First-principles data

P21/c Bi2O3(010) on P2/c GdTaO4(001), fit 2 was studied in r2SCAN+rVV10 with HSE06 band edges (remark: 4f levels left out), where its valence offset (film less substrate) equals 1.66 eV and its conduction offset (film less substrate) equals -0.883 eV.

a film of cubic InAs(100) on cubic AlSb(100), coincidence cell 2 was studied in HSE06, where its valence offset (film less substrate) equals -0.21 eV. In experiments on the interface of AlSb with InAs, the valence band offset is 0.18 eV (AlSb's edge is the higher, (001) face).

a film of cubic SiC2N4(111) on trigonal HfS2(0001) was studied in r2SCAN+rVV10 with HSE06 band edges, where its valence offset (film less substrate) equals -0.74 eV and its conduction offset (film less substrate) equals 2.97 eV.

a film of hexagonal ZnO(10-10) on tetragonal Ba2ZrS4(001) was studied in r2SCAN+rVV10 with HSE06 band edges, where its valence offset (film less substrate) equals -0.599 eV and its conduction offset (film less substrate) equals 0.561 eV.

Within r2SCAN+rVV10 with HSE06 band edges, a film of rhombohedral TeO3(11-20) on tetragonal CdZnTe2(100) [zincblende (110)] is found to have a valence offset (film less substrate) of -2.34 eV and a conduction offset (film less substrate) of -0.73 eV.